Simulation summary

At the r2SCAN+rVV10 level, fcc Cu(110) on top of cubic BP(110) (remark: this method failed a lab check: work of separation) shows a W_sep of 2.35 J/m^2.

At the r2SCAN+rVV10 level, hexagonal Mg(0001) on top of CrB-type TaB(010) shows a W_sep of 3.13 J/m^2, a minimum distance across the interface d_min of 2.76 Å and a work function of the film minus that of the substrate of -0.490 eV.

According to r2SCAN+rVV10, cubic CeO2(111) on top of trigonal CaCd2As2(0001) has a W_sep of 0.62 J/m^2, a minimum distance across the interface d_min of 2.38 Å and an interfacial dipole energy of 0.26 eV.

At the r2SCAN+rVV10 level, orthorhombic SiSe2(100) on top of hexagonal MoS2(0001) shows a W_sep of 0.152 J/m^2, a minimum distance across the interface d_min of 3.36 Å and an interfacial dipole energy of -0.128 eV.

At the r2SCAN+rVV10 level, antiferroelectric PbZrO3(001) on top of 2H delafossite AgAlO2(10-10) shows a W_sep of 0.92 J/m^2, a minimum distance across the interface d_min of 2.17 Å and an interfacial dipole energy of -0.03 eV.

According to r2SCAN+rVV10, antifluorite Ir2P(100) on top of tetragonal Mo2N(001) has a W_sep of 4.49 J/m^2, a minimum distance across the interface d_min of 2.12 Å and a work function of the film minus that of the substrate of 1.46 eV.

According to r2SCAN+rVV10, palmierite-type Ba3V2O8(01-12) on top of hexagonal PrBr3(10-10) has a W_sep of 0.77 J/m^2, a minimum distance across the interface d_min of 2.28 Å and an interfacial dipole energy of -1.63 eV.

At the r2SCAN+rVV10 level, CrSi2-type TaGe2(10-10) on top of face-centered cubic Pd(110), fit 2 shows a W_sep of 4.71 J/m^2, a minimum distance across the interface d_min of 2.56 Å and a work function of the film minus that of the substrate of -0.859 eV.

According to r2SCAN+rVV10, trigonal HfS2(0001) on top of 6H SiC(0001)B has a W_sep of 0.794 J/m^2, a minimum distance across the interface d_min of 2.21 Å and an interfacial dipole energy of 0.191 eV.

According to r2SCAN+rVV10, B2 TbZn(110) on top of rutile-type IrO2(100) has a W_sep of 5.77 J/m^2, a minimum distance across the interface d_min of 1.95 Å and a work function of the film minus that of the substrate of -2.60 eV.

According to r2SCAN+rVV10, rhombohedral LiTaO3(11-20) on top of monoclinic ZrO2(110) has a W_sep of 2.33 J/m^2, a minimum distance across the interface d_min of 1.98 Å and an interfacial dipole energy of 1.57 eV.

According to r2SCAN+rVV10, cubic BaS(100) on top of cubic CdTe(110), fit 2 has a W_sep of 0.414 J/m^2, a minimum distance across the interface d_min of 2.59 Å and an interfacial dipole energy of -1.36 eV.

At the r2SCAN+rVV10 level, monoclinic Y2Si2O7(110) on top of orthorhombic perovskite BaTiO3(100) shows a W_sep of 1.47 J/m^2, a minimum distance across the interface d_min of 2.00 Å and an interfacial dipole energy of -0.34 eV.

According to r2SCAN+rVV10, cubic HgF2(110) on top of tetragonal Ga2AsP(100) [zincblende (110)] has a W_sep of 2.15 J/m^2 and a minimum distance across the interface d_min of 1.85 Å.

According to r2SCAN+rVV10, cubic CoSi2(110) on top of α-SrTa2O6(001) (remark: this method failed a lab check: work of separation) has a W_sep of 1.52 J/m^2.

According to r2SCAN+rVV10, I4/mmm CaO2(001) on F-43m InP(110) has a W_sep of 1.16 J/m^2, a minimum distance across the interface d_min of 1.56 Å and an interfacial dipole energy of -0.68 eV.